Calculated properties

| Formula | Symmetry | Method | Remark | Result |
|---|---|---|---|---|
| rhombohedral Mg3ZnSi2O8 | R-3m, #166 | MACE-MPA-0 (machine-learned potential) | - | unit cell volume (hexagonal axes) 414.0 Å³; number of formula units Z 3 |
| monoclinic PbCO2Cl | C2/m, #12 | vdW-DF-C09 | - | unit cell volume (Z = 4) 321.1 Å³ |
| orthorhombic RbNa2H3 | Immm, #71 | PET-MAD-S 1.6 (machine-learned potential) | - | unit cell volume (12 atoms) 215.3 Å³ |
| Zn2NH | Fddd | HSE06 hybrid DFT | - | unit cell volume 333.4 Å³; number of formula units Z 8 |
| rhombohedral Ga3Al2N2Sb3 | R3m, #160 | r2SCAN-L | - | unit cell volume (hexagonal axes, Z = 3) 649.2 Å³ |
| CaHfN2 | I41/amd | r2SCAN meta-GGA | - | unit cell volume 206.1 Å³; number of atoms in the cell 16 |
| YCrSi2O7 | Cmme | PBE+U | - | unit cell volume 476.5 Å³; number of atoms in the cell 44; volume per atom 10.83 Å³ |
| B2 RuGa | - | r2SCAN meta-GGA | - | unit cell volume 26.97 Å³; number of atoms in the cell 2; volume per atom 13.49 Å³ |
| tetragonal Ir2Rh | I4/mmm, #139 | DFT-LDA | - | unit cell volume (6 atoms) 81.82 Å³ |
| BaSiN2 | I-42d | r2SCAN meta-GGA | - | unit cell volume (16 atoms) 230.8 Å³ |
| tetragonal Lu2ScAlO6 | P4/mmm, #123 | DFT (PBE) | - | unit cell volume (Z = 1) 113.0 Å³ |
| cubic MgRhNiIn | F-43m, #216 | DFT (PBEsol) | - | unit cell volume (Z = 4) 237.9 Å³ |
| CuIrO3 | R-3c | SevenNet-0 (machine-learned potential) | - | unit cell volume (hexagonal axes, 30 atoms) 321.9 Å³; volume per atom 10.73 Å³ |
| B2 ZrOs | - | rSCAN | - | unit cell volume 34.92 Å³; number of atoms in the cell 2; volume per atom 17.46 Å³ |
| trigonal SiGe | P-3m1, #164 | DFT (PBE) | - | unit cell volume 264.9 Å³; number of formula units Z 6 |
| cubic Ca3GeN | Pm-3m, #221 | r2SCAN+rVV10 | - | unit cell volume 109.0 Å³; number of atoms in the cell 5 |
| monoclinic Li2MnO3 | - | MACE-MPA-0 (machine-learned potential) | not the ground state | unit cell volume 208.9 Å³; number of atoms in the cell 24 |
| orthorhombic Cs2PdS2 | Immm, #71 | MS1 | - | unit cell volume 300.7 Å³; number of atoms in the cell 10; volume per atom 30.07 Å³ |
| orthorhombic Ba4HfSnO8 | Cmmm, #65 | r2SCAN meta-GGA | - | unit cell volume (Z = 2) 462.0 Å³; volume per atom 16.50 Å³ |
| orthorhombic MgZn3Y2Si4 | Fmmm, #69 | DFT-LDA | - | unit cell volume 686.1 Å³; number of atoms in the cell 40; volume per atom 17.15 Å³ |
| cubic Be3As2 | Ia-3, #206 | r2SCAN+rVV10 | - | unit cell volume (Z = 16) 1182 Å³; volume per atom 14.78 Å³ |
| GeSi3 | P-4m2 | r2SCAN meta-GGA | - | unit cell volume 82.89 Å³; number of atoms in the cell 4 |
| orthorhombic Ba2GdInSe5 | Cmc21, #36 | PBE+D3 | - | unit cell volume (36 atoms) 1058 Å³; volume per atom 29.38 Å³ |
| rock-salt AgCl | Fm-3m, #225 | revPBE+D3 | - | unit cell volume 166.8 Å³; number of atoms in the cell 8; volume per atom 20.85 Å³ |
| La4CoIn | C2/m | r2SCAN+rVV10 | - | unit cell volume 704.4 Å³; number of atoms in the cell 24; volume per atom 29.35 Å³ |
| rhombohedral Zn2STe | R3m, #160 | Stillinger-Weber (force field) | - | unit cell volume (hexagonal axes) 291.4 Å³; number of atoms in the cell 12 |
| Ce9Cu2O20 | I41/a | r2SCAN+U | - | unit cell volume (124 atoms) 1627 Å³ |
| orthorhombic MnSn2O5 | Cmcm, #63 | PBE+U | - | unit cell volume 449.9 Å³; number of atoms in the cell 32 |
| orthorhombic BaSeBr | Immm, #71 | HSE06 hybrid DFT | - | unit cell volume (12 atoms) 445.7 Å³; volume per atom 37.15 Å³ |
| K2FeAlF7 | Imma | PBE+U | - | unit cell volume (44 atoms) 638.4 Å³ |
| Ge2As2S7 | Fdd2 | r2SCAN meta-GGA | - | unit cell volume 3114 Å³; number of atoms in the cell 88 |
| Cs2KAgCl6 | Fm-3m | r2SCAN meta-GGA | - | unit cell volume 1292 Å³; number of formula units Z 4 |